DFT results

Formula, Space group, Method, Unit cell volume [Å³], Number of formula units Z
Ga2Sc3N5, Immm, r²SCAN+D3(BJ), 211.2, 2